Simulation summary

Q: What does r2SCAN+rVV10 give for PtCuGe2 in Pnnm?
A: The magnetic moment is 0.00 μB per formula unit.

Q: What does HSE06 give for Sr3BN3 in P6_3/m, No. 176?
A: The magnetic moment is 0.00 μB per formula unit.

Task: estimate the r2SCAN+rVV10 result for YMoO3 in Pnma, No. 62.
Answer: magnetic moment 0.00 μB per formula unit

Q: What does r2SCAN+rVV10 give for nickeline (NiAs) in P6_3/mmc, No. 194?
A: The magnetic moment is 0.00 μB per formula unit.

Task: estimate the r2SCAN result for Ba5LaIr4O18 in P1.
Answer: magnetic moment 1.00 μB per formula unit

Task: estimate the PBEsol+U result for BaNd2CoO5 in Immm, No. 71 (remark: other calculations of this phase find no net moment).
Answer: magnetic moment 8.25 μB per formula unit

Q: What does PBE+U give for Fe2IBr3 in P1, No. 1?
A: The magnetic moment is 0.00 μB per formula unit.

Task: estimate the r2SCAN+rVV10 result for Mg4Te3Se in Pmm2.
Answer: magnetic moment 0.00 μB per formula unit